First-principles data

r2SCAN+rVV10 predicts that C15 ScAl2(311) has an electron work function of 3.94 eV.

r2SCAN+rVV10 predicts that Th3P4-type La3Se4(100) (2 Se termination above 2 La) has an electron work function of 3.00 eV.

DFT (r2SCAN) gives YCuSi2(110) (Cmcm) an electron work function of 2.97 eV.

DFT (r2SCAN) gives La8CoRuRh2(001) (P2/m) (a half-occupied layer of Rh termination above 2 La) an electron work function of 3.13 eV.

DFT (PBEsol) gives WTiSi2(100) (Pmn21) (6.0 Å slab) an electron work function of 4.54 eV.

DFT (PBEsol) gives zirconium nitride(20-21) (P63/mmc) an electron work function of 3.78 eV. In experiments on ZrN (Fm-3m), the work function is 3.9 eV.

DFT (r2SCAN) predicts that Cu2InFeSe4(100) (I-42m) (8.5 Å slab) has an electron work function of 5.22 eV.

DFT (r2SCAN) gives diiron carbide(111) (Pnnm) an electron work function of 4.93 eV.